Simulation summary

LDA gives GaN2Y in #122 (remark: doubtful: the cell is unstable against strain in DFT) an elastic constant C11 of 397.5 GPa, an elastic constant C12 of 135.8 GPa, an elastic constant C13 of 115.0 GPa, an elastic constant C33 of 115.5 GPa and an elastic constant C44 of 59.31 GPa.